Computed values

| Formula | Symmetry | Case | Method | Result |
|---|---|---|---|---|
| Ca₂PtSi₂ | C2/m | - | r²SCAN | ε′(633 nm) -0.65; imaginary relative permittivity (2nk) at 633 nm 14 |
| Mg2VIn3S8 | R-3m | neutral Mg-on-In antisite, 28-atom cell | r²SCAN | DOS near E_F (about ±0.4 eV) 0.173 states/eV per atom; spin polarization near E_F 89.08 %; net μ_spin per cell 3 μ_B; maximum spin magnetic moment on a single atom 1.554 μ_B |
| PtSeS/PtTeSe van der Waals heterostructure | - | - | HSE06 with r2SCAN's spin-orbit shift | calculated E_g(PtTeSe) 1.13 eV; calculated E_g(PtSeS) 2.11 eV |
| Sr₆Ag₃AlSn₂ | C2 | uniaxial strain ∥ [001]: +2%, transverse dimensions constant | SevenNet-0 (machine-learned potential) | lowest ω_opt(Γ) (< 0 if imaginary) 44.47 cm-1 |
| 6H-SiC | P63mc | Co on Si's site, site 2b at 1/3 2/3 0.17 | HSE06 | PL FWHM (300 K, electron capture, initial charge 0) 0.45 eV |
| Tl₂CdBr₂F₂ | I4/mmm | - | r2SCAN+rVV10 | mean Tl Bader volume 27.7 Å^3; mean Cd Bader volume 14.6 Å^3; mean Br Bader volume 34.6 Å^3; mean F Bader volume 13.7 Å^3 |
| wurtzite-stannite Cu₂ZnSiS₄ | - | - | r2SCAN+SOC | Seebeck coefficient S of the undoped material at 900 K -707 uV/K |
| Ge₄Se₉ | Pca2₁ | iodine atom occupying a selenium lattice site (I_Se), 4a (0.15, 0.3, 0.09) | HSE06 | transition level ε(0/+) measured from the VBM 1.36 eV; transition level ε(0/+) measured down from the CBM 0.99 eV; transition level ε(−/0) measured from the VBM 1.41 eV; transition level ε(−/0) measured down from the CBM 0.94 eV |
| CoPtF6 | R-3 | -0.8% biaxial strain in the (10-10) plane | PBEsol | maximum spin magnetic moment on a single atom 2.585 μ_B; E(ε) − E(0) 0.425 meV atom⁻¹; average of the two in-plane principal stresses (tension taken as positive) -0.674 GPa |
| LuSBr | Pmmn | T/K = 600 | r2SCAN+rVV10 | median mean free path of heat-carrying phonons 11 nm; median group velocity of heat-carrying phonons 1.8 km s⁻¹; median lifetime of heat-carrying phonons 6.4 ps |
| Co₂P₃O₁₀ | C2/c | - | r2SCAN+U | distance to the convex hull 53 meV atom⁻¹; ρ 2.71 g/cm³ |
| Sc₅Cu₂ | C2/c | - | r²SCAN | average formation energy E_f for a vacancy set 1.30 eV |
| Cs₂NaUOF₅ | I4mm | - | r2SCAN+U | μ_0M_s 0.12 T |
| VMoO5 | P4/n | Ta substituting for Mo, 1 in 4 | PBEsol | cell parameter a 6.585 Å; unit-cell parameter c 4.464 Å; doped-site bond distance d_avg, averaged over the 4 nearest neighbours 1.843 Å; atomic volume change ΔΩ/Ω_0 0.945 % |
| Na₃CeSb₂S₆ | C2/m | - | r²SCAN | μ_0M_s 0.041 T |
| Sc₂Ir₃Ga | P6₃/mmc | - | r²SCAN | ratio of absorption cross-section to particle volume for a small sphere suspended in water at wavelengths of 400 to 700 nm 13 μm²/μm³; ratio of absorption cross-section to particle volume for a small sphere suspended in water at wavelengths of 700 to 1350 nm 4.6 μm²/μm³ |
| Hf₂CoAs₂ | P6₃/mmc | - | r²SCAN | ratio of absorption cross-section to particle volume for a small sphere suspended in water at wavelengths of 400 to 700 nm 13 μm²/μm³; ratio of absorption cross-section to particle volume for a small sphere suspended in water at wavelengths of 700 to 1350 nm 3.6 μm²/μm³ |
| WCrIr₂ | I4/mmm | - | r²SCAN | principal EFG component V_zz at the W site -3.01 ×10²¹ V/m²; W-site field-gradient asymmetry parameter 0.00; principal EFG component V_zz at the Cr site 0.60 ×10²¹ V/m²; Cr-site field-gradient asymmetry parameter 0.00; size of the Cr NMR quadrupolar coupling C_Q 2.17 MHz; Cr NQR frequency ν_NQR (highest line) 1.09 MHz |
| MgAg2TiS4 | I-42m | - | SevenNet-l3i5 (machine-learned potential) | elastic modulus C44 16.10 GPa; Voigt-Reuss-Hill Poisson ratio ν_VRH 0.392; longitudinal acoustic velocity (polycrystalline average) 4.361 km s⁻¹; v_t (polycrystal) 1.837 km s⁻¹; Debye temperature from elastic constants 216.5 K |
| BiIn3S6 | P21/m | (010) surface, 7.7 Å film | HISS+SOC | surface electron affinity 4.52 eV |
| Cs₂AgSb | Cmcm | - | GAM | atomic volume 47.6 Å³ per atom |
| Rb₂AlPu₃O₁₂ | C2/m | - | r2SCAN+U | distance to the convex hull 115 meV atom⁻¹; ρ 6.29 g/cm³ |
| ZrTa₂Sn | Cmcm | - | r²SCAN | ε′(633 nm) 2.6; imaginary relative permittivity (2nk) at 633 nm 21 |
| SnGeSSe | Pmmn | 1 GPa | LDA | calculated E_gap 0.00 eV |